We ran DFT (r2SCAN) on In2SnO5 (I41/amd) and found that its unit cell volume (32 atoms) is 488.3 Å³.
We ran N12 on UAsTe (P4/nmm) and found that its unit cell volume is 144.0 Å³ and its number of atoms in the cell is 6.
When MgAlH5 (C2221) is calculated with DFT (r2SCAN), the unit cell volume is 248.9 Å³ and the number of atoms in the cell is 28.
When K3W4O12 (Im-3m) is calculated with MACE-MPA-0 (machine-learned potential), the unit cell volume is 506.6 Å³ and the number of formula units Z is 2.
We ran hybrid DFT (HSE06) on HgSb2SeSCl2 (Cm) (remark: doubtful: it relaxed to a cell whose proportions differ from the given one's by over 8%) and found that its unit cell volume is 436.0 Å³, its number of formula units Z is 2 and its volume per atom is 31.14 Å³.
We ran DFT (r2SCAN) on Ba3Y2O6 (I4/mmm) and found that its unit cell volume is 411.0 Å³, its number of formula units Z is 2 and its volume per atom is 18.68 Å³.
We ran r2SCAN+rVV10 on Cs3OBr (P63/mmc) and found that its unit cell volume (Z = 2) is 359.5 Å³.
When Pb5C4Ge (R3m) is calculated with rev-vdW-DF2, the unit cell volume (hexagonal axes) is 641.8 Å³ and the number of atoms in the cell is 30.
We ran GFN1-xTB (tight binding) on ω-titanium and found that its unit cell volume is 54.79 Å³, its number of atoms in the cell is 3 and its volume per atom is 18.26 Å³.
We ran MACE-MPA-0 (machine-learned potential) on TiSi2 (Fm-3m) and found that its unit cell volume (Z = 4) is 199.0 Å³ and its volume per atom is 16.58 Å³.
When Mn7Br13 (P1) is calculated with r2SCAN+U+rVV10, the unit cell volume (20 atoms) is 540.8 Å³ and the volume per atom is 27.04 Å³.
When Pb2H3Br (P-3m1) is calculated with DFT (r2SCAN), the unit cell volume (6 atoms) is 107.6 Å³.
When Sr3Ag2Mg2P4 (P-3m1) is calculated with DFT (LDA), the unit cell volume is 242.3 Å³ and the number of formula units Z is 1.
When ZnFeRhO4 (Imma) is calculated with r2SCAN+U, the unit cell volume (28 atoms) is 304.1 Å³.
We ran PET-OMat-S+D3(BJ) (machine-learned potential) on HScO2 (Pa-3) and found that its unit cell volume is 141.4 Å³ and its number of formula units Z is 4.
When MnBeB3 (P2/m) is calculated with DFT (r2SCAN), the unit cell volume is 76.10 Å³ and the number of formula units Z is 2.